formula & space group & functional & remark & result \\
\hline
rock salt GeSe & No. 225 & r2SCAN with spin–orbit coupling & The undoped crystal's own electrons and holes change the coefficient by 10 μV/K or more up to 10¹⁸ per cm³ at 300 K, up to 10¹⁹ at 600 K and up to 10¹⁹ at 900 K, and the second set's often at heavier doping and lower temperature too. Those values hang on the gap, and on giving electrons and holes the same relaxation time. r2SCAN usually makes a gap too narrow. HSE06 gives these bands a gap of 0.14 eV & S (undoped, τ ∝ 1/DOS, 300 K) 110 uV/K; S (undoped, τ ∝ 1/DOS, 600 K) 82 uV/K; S (undoped, τ ∝ 1/DOS, 900 K) 68 uV/K \\
Ni3K2S4 & No. 70 & r2SCAN with spin–orbit coupling & The undoped crystal's own electrons and holes change the coefficient by 10 μV/K or more up to 10¹⁸ per cm³ at 600 K and up to 10¹⁹ at 900 K, and the second set's often at heavier doping and lower temperature too. Those values, of which some even have their sign reversed, hang on the gap, and on giving electrons and holes the same relaxation time. r2SCAN usually makes a gap too narrow. HSE06 gives these bands a gap of 2.20 eV & S (undoped, τ ∝ 1/DOS, 600 K) -485 uV/K; S (undoped, τ ∝ 1/DOS, 900 K) -392 uV/K \\
Cu2ZnGeTe4 & I-4 & r2SCAN with spin–orbit coupling & The undoped crystal's own electrons and holes change the coefficient by 10 μV/K or more up to 10²⁰ per cm³ at 300 K, up to 10²⁰ at 600 K and up to 10²⁰ at 900 K, and the second set's often at heavier doping and lower temperature too. Those values, of which some even have their sign reversed, hang on the overlap, and on giving electrons and holes the same relaxation time. r2SCAN can close a real gap. HSE06 gives these bands a gap of 0.37 eV & S (undoped, τ ∝ 1/DOS, 300 K) -40 uV/K; S (undoped, τ ∝ 1/DOS, 600 K) -35 uV/K; S (undoped, τ ∝ 1/DOS, 900 K) -23 uV/K \\
AgCu2SbSe4 & I-42m & r2SCAN with spin–orbit coupling & The undoped crystal's own electrons and holes change the coefficient by 10 μV/K or more up to 10²⁰ per cm³ at 300 K, up to 10²⁰ at 600 K and up to 10²¹ at 900 K, and the second set's often at heavier doping and lower temperature too. Those values, of which some even have their sign reversed, hang on the overlap, and on giving electrons and holes the same relaxation time. r2SCAN can close a real gap & S (undoped, τ ∝ 1/DOS, 300 K) -52 uV/K; S (undoped, τ ∝ 1/DOS, 600 K) -39 uV/K; S (undoped, τ ∝ 1/DOS, 900 K) -22 uV/K \\
GaAuBa & No. 198 & r2SCAN with spin–orbit coupling & The undoped crystal's own electrons and holes change the coefficient by 10 μV/K or more up to 10²¹ per cm³ at 300 K, up to 10²¹ at 600 K and up to 10²¹ at 900 K, and the second set's often at heavier doping and lower temperature too. Those values hang on the overlap, and on giving electrons and holes the same relaxation time. r2SCAN can close a real gap. HSE06 gives these bands no gap & S (undoped, τ ∝ 1/DOS, 300 K) -7 uV/K; S (undoped, τ ∝ 1/DOS, 600 K) -14 uV/K; S (undoped, τ ∝ 1/DOS, 900 K) -15 uV/K \\
low-temperature monoclinic BiBaO3 & No. 14 & r2SCAN with spin–orbit coupling & The undoped crystal's own electrons and holes change the coefficient by 10 μV/K or more up to 10¹⁸ per cm³ at 300 K, up to 10²⁰ at 600 K and up to 10²⁰ at 900 K, and the second set's often at heavier doping and lower temperature too. Those values, of which some even have their sign reversed, hang on the gap, and on giving electrons and holes the same relaxation time. r2SCAN usually makes a gap too narrow. HSE06 gives these bands a gap of 0.60 eV & S (undoped, τ ∝ 1/DOS, 300 K) -366 uV/K; S (undoped, τ ∝ 1/DOS, 600 K) -203 uV/K; S (undoped, τ ∝ 1/DOS, 900 K) -151 uV/K \\
CrB-type SrSi & No. 63 & r2SCAN with spin–orbit coupling & The undoped crystal's own electrons and holes change the coefficient by 10 μV/K or more up to 10²¹ per cm³ at 300 K, up to 10²¹ at 600 K and up to 10²¹ at 900 K, and the second set's often at heavier doping and lower temperature too. Those values, of which some even have their sign reversed, hang on the overlap, and on giving electrons and holes the same relaxation time. r2SCAN can close a real gap & S (undoped, τ ∝ 1/DOS, 300 K) 12 uV/K; S (undoped, τ ∝ 1/DOS, 600 K) 22 uV/K; S (undoped, τ ∝ 1/DOS, 900 K) 27 uV/K \\
SnCa3Te4 & No. 123 & HSE06 with spin–orbit coupling & - & S (undoped, τ ∝ 1/DOS, 600 K) 138 uV/K; S (undoped, τ ∝ 1/DOS, 900 K) 148 uV/K \\
WSeS & P-6m2 & HSE06 with spin–orbit coupling & - & S (undoped, τ ∝ 1/DOS, 600 K) -118 uV/K; S (undoped, τ ∝ 1/DOS, 900 K) -138 uV/K \\
AuInS2 & P63/mmc & r2SCAN with spin–orbit coupling & The undoped crystal's own electrons and holes change the coefficient by 10 μV/K or more up to 10¹⁸ per cm³ at 900 K, and the second set's often at heavier doping and lower temperature too. Those values hang on the gap, and on giving electrons and holes the same relaxation time. r2SCAN usually makes a gap too narrow. HSE06 gives these bands a gap of 1.82 eV & S (undoped, τ ∝ 1/DOS, 900 K) -656 uV/K \\
Cd2TeSe & No. 156 & r2SCAN with spin–orbit coupling & The undoped crystal's own electrons and holes change the coefficient by 10 μV/K or more up to 10¹⁸ per cm³ at 600 K and up to 10¹⁹ at 900 K, and the second set's often at heavier doping and lower temperature too. Those values, of which some even have their sign reversed, hang on the gap, and on giving electrons and holes the same relaxation time. r2SCAN usually makes a gap too narrow. HSE06 gives these bands a gap of 0.78 eV & S (undoped, τ ∝ 1/DOS, 300 K) -735 uV/K; S (undoped, τ ∝ 1/DOS, 600 K) -384 uV/K; S (undoped, τ ∝ 1/DOS, 900 K) -264 uV/K \\
rhombohedral Al4C3 & No. 166 & r2SCAN with spin–orbit coupling & - & S (undoped, τ ∝ 1/DOS, 900 K) -901 uV/K \\
CdMgTeSe & No. 24 & r2SCAN with spin–orbit coupling & - & S (undoped, τ ∝ 1/DOS, 900 K) -919 uV/K \\